Computed values

orthorhombic Al3InAs4 (Amm2, no. 38) was studied in SevenNet-l3i5+D3(BJ) (machine-learned potential), where its cell volume equals 387.8 Å³ and its number of formula units Z equals 2.
Hf2IrPtCu2Al2 (P-4m2) was studied in r2SCAN, where its volume of the unit cell (8 atoms) equals 123.1 Å³.
Li6Mo2Te3Se4 (C2) was studied in r²SCAN+rVV10, where its unit-cell volume (Z = 4) equals 1254 Å³.
Within PET-OMat-S (machine-learned potential), RuPt2NiAl4 (Cmmm) is found to have a conventional cell volume of 219.1 Å³ and a number of atoms in the cell of 16.
Within r2SCAN, trigonal V3NaN4 (P-3m1, no. 164) is found to have a volume of the unit cell (8 atoms) of 75.12 Å³.
KGeH3 (P21/m) was studied in PBEsol, where its volume of the unit cell (Z = 2) equals 159.6 Å³.
Within SevenNet-0 (machine-learned potential), cubic TaGe (F-43m, no. 216) is found to have a conventional cell volume (8 atoms) of 195.4 Å³.
rhombohedral MgTe2 (R-3m, no. 166) was studied in PET-MAD-S 1.6 (machine-learned potential), where its unit cell volume (hexagonal axes, 9 atoms) equals 291.6 Å³.
monoclinic Ga2Mg2SrN4 (Cm, no. 8) was studied in HSE06, where its unit cell volume equals 230.6 Å³ and its number of atoms in the cell equals 18.
Within r2SCAN, hexagonal Cu3Mg2Si (P63/mmc, no. 194) is found to have a cell volume (Z = 2) of 167.8 Å³.
Within PBEsol, tetragonal InWZr2 (P4/mmm, no. 123) is found to have a unit cell volume (Z = 1) of 79.60 Å³.
hexagonal AlIrLu (P-62m, no. 189) was studied in vdW-DF-C09, where its volume of the conventional unit cell equals 162.3 Å³ and its number of formula units Z equals 3.
rhombohedral InAsTe3 (R3m, no. 160) was studied in r²SCAN+rVV10, where its unit cell volume (hexagonal axes, Z = 3) equals 488.9 Å³.
Within SevenNet-0 (machine-learned potential), MgRuP2 (R3m) (remark: doubtful: it relaxed to a cell whose proportions differ from the given one's by over 8%) is found to have a conventional cell volume (hexagonal axes, 12 atoms) of 205.6 Å³.
hcp Au (P63/mmc, no. 194) was studied in LAK, where its unit cell volume equals 38.69 Å³ and its number of atoms in the cell equals 2.
monoclinic V2Cu6S4Te3Se (Cm, no. 8) was studied in PBEsol, where its cell volume equals 675.5 Å³ and its number of formula units Z equals 2.
cubic Lu2Ge2O7 was studied in r2SCAN, where its unit cell volume equals 945.5 Å³, its number of formula units Z equals 8 and its volume per atom equals 10.74 Å³.
Within r²SCAN+D3(BJ), wurtzite BeSe is found to have a volume of the unit cell of 67.90 Å³ and a number of atoms in the cell of 4.
Within PBEsol, NbO2(ClO2) (P21) is found to have a conventional cell volume (12 atoms) of 176.3 Å³.
Within HSE06, Ga2Al2P3Sb (P3m1) is found to have a unit-cell volume (8 atoms) of 179.3 Å³.
Sb2SeS2 (Pnma) was studied in r²SCAN+rVV10, where its unit cell volume (20 atoms) equals 562.0 Å³.
tetragonal SiGe7 (P-4m2, no. 115) was studied in PBEsol, where its unit cell volume equals 180.5 Å³ and its number of formula units Z equals 1.
orthorhombic IrNb6Ta (Cmmm, no. 65) was studied in r2SCAN, where its volume of the conventional unit cell (Z = 2) equals 277.3 Å³.
Within PBE, ScRh4Al8 (I4/mmm) is found to have a cell volume V (Z = 2) of 403.8 Å³.
tetragonal SnCu3Pt4 (I4/mmm, no. 139) was studied in r2SCAN, where its cell volume (16 atoms) equals 230.5 Å³ and its volume per atom equals 14.41 Å³.
Within MACE-MPA-0 (machine-learned potential), Ba2TaSnO6 (P4/mmm) is found to have a unit cell volume of 150.4 Å³, a number of formula units Z of 1 and a volume per atom of 15.04 Å³.
Within LDA, gamma′-GaNi3 is found to have a conventional cell volume (4 atoms) of 42.49 Å³.
AlHfBO5 (P4/nmm) was studied in r2SCAN, where its conventional cell volume (Z = 2) equals 188.5 Å³.
Within PET-OMat-S (machine-learned potential), tetragonal Ni3PdGe2 (P4mm, no. 99) is found to have a cell volume of 79.16 Å³, a number of atoms in the cell of 6 and a volume per atom of 13.19 Å³.
Within r2SCAN, hexagonal Pt2MgCa (P63/mmc, no. 194) is found to have a volume of the unit cell (8 atoms) of 155.8 Å³.
Within PBE+D3(BJ), Al2B4N5As (P-3m1) is found to have a unit cell volume (Z = 1) of 138.2 Å³.
orthorhombic Sn2CSi5 (Cmm2, no. 35) was studied in SevenNet-0 (machine-learned potential), where its unit-cell volume (16 atoms) equals 327.4 Å³.